compound; space group; functional; result
Ge7Sb; R3m; MACE-MPA-0 (machine-learned potential); "unit cell volume (hexagonal axes) 506.3 Å³; number of formula units Z 3"
Cs2TeO2F4; I4/mmm; HSE; unit cell volume (18 atoms) 403.4 Å³
rhombohedral Ag2Cu3; R-3m, No. 166; MACE-MPA-0 (machine-learned potential); "unit cell volume (hexagonal axes) 234.3 Å³; number of atoms in the cell 15"
trigonal TiGe2N4; P-3m1, No. 164; r2SCAN+rVV10; "unit cell volume 78.33 Å³; number of atoms in the cell 7"
tetragonal WNi4Al3; I4/mmm, No. 139; HSE; unit cell volume (Z = 2) 196.8 Å³
hexagonal ordered Nb0.75Ta0.25N; P-6m2, No. 187; AM05; "unit cell volume 83.27 Å³; number of atoms in the cell 8; volume per atom 10.41 Å³"
monoclinic ordered Sn0.75Ge0.25; C2/m, No. 12; r²SCAN; "unit cell volume 513.0 Å³; number of atoms in the cell 16"
BaLaHOF2; R-3m; r2SCAN+rVV10; unit cell volume (hexagonal axes, Z = 6) 626.8 Å³
trigonal Ir3NiPt2Cu3; P31m, No. 157; PET-OMat-S (machine-learned potential); unit cell volume (Z = 1) 122.9 Å³
VSi2C3; P3m1; MS1; "unit cell volume 65.37 Å³; number of formula units Z 1"
Sn2Se; P63/mmc; HISS; unit cell volume (Z = 2) 156.6 Å³
rhombohedral Sr7Sb2O12; R32, No. 155; r²SCAN; "unit cell volume (hexagonal axes) 984.1 Å³; number of atoms in the cell 63; volume per atom 15.62 Å³"
CoIn12V3O28; Imm2; r²SCAN; "unit cell volume 1045 Å³; number of atoms in the cell 88"
trigonal ordered Hf0.5Zr0.5N; P3m1, No. 156; r²SCAN; "unit cell volume 189.2 Å³; number of atoms in the cell 16"
B3 MgO; -; GGA-PBE; unit cell volume (Z = 4) 99.59 Å³
orthorhombic SrAuZn2Ga; Imm2, No. 44; PBEsol+D3(BJ); "unit cell volume (Z = 2) 193.9 Å³; volume per atom 19.39 Å³"
orthorhombic CoPt2NiAl4; Cmmm, No. 65; PET-OMat-S (machine-learned potential); "unit cell volume (16 atoms) 212.6 Å³; volume per atom 13.29 Å³"
Cr14Ni3Al4B14; Cmmm; r²SCAN; "unit cell volume (70 atoms) 630.0 Å³; volume per atom 9.000 Å³"
tetragonal ScAgIn2; P4/mmm, No. 123; r²SCAN; unit cell volume (4 atoms) 83.96 Å³
V3B4; Immm; GGA-PBEsol; unit cell volume (Z = 2) 116.9 Å³
tetragonal CrMnAl2; P4mm, No. 99; PET-OMat-S (machine-learned potential); "unit cell volume (Z = 1) 50.64 Å³; volume per atom 12.66 Å³"
InGaSe2Te; Cm; r2SCAN+D3(BJ); "unit cell volume 557.3 Å³; number of formula units Z 4"
Nb2SnC MAX phase; P6_3/mmc, No. 194; r2SCANh; "unit cell volume (8 atoms) 126.0 Å³; volume per atom 15.75 Å³"
hexagonal NbAuAl; P-6m2, No. 187; HSE; "unit cell volume (Z = 1) 50.27 Å³; volume per atom 16.76 Å³"